Compound, Symmetry, Method, Result
monoclinic Ag2HgSiTe2Se2, C2, r²SCAN+rVV10, unit cell volume (16 atoms) 441.9 Å³
monoclinic WMoO6, P2_1/c, r²SCAN+rVV10, unit cell volume 408.6 Å³; number of atoms in the cell 32
rock-salt GeS, Fm-3m, DFT-r2SCAN, unit cell volume 156.6 Å³; number of formula units Z 4; volume per atom 19.57 Å³
tetragonal MgPt2Zn, I4/mmm, DFT-r2SCAN, unit cell volume (8 atoms) 117.8 Å³
tetragonal CaMgTe2, P4/mmm, DFT-r2SCAN, unit cell volume (Z = 1) 118.8 Å³
cubic CoRu3, Pm-3m, DFT-r2SCAN, unit cell volume (Z = 1) 51.12 Å³; volume per atom 12.78 Å³
CaGeO3 perovskite, Pnma, DFT-r2SCAN, unit cell volume (20 atoms) 207.2 Å³
wurtzite cadmium telluride, -, DFT-r2SCAN, unit cell volume 141.1 Å³; number of formula units Z 2
MgLa4V3O12, P-1, PBE+U, unit cell volume 250.4 Å³; number of formula units Z 1
tetragonal SnGeSe4, I-4, DFT-PBEsol, unit cell volume 341.6 Å³; number of formula units Z 2
trigonal Cd2BeSSe2, P3m1, DFT-r2SCAN, unit cell volume 141.9 Å³; number of atoms in the cell 6
orthorhombic CsRbPdBr5Cl, Imm2, DFT-PBEsol, unit cell volume (Z = 2) 561.2 Å³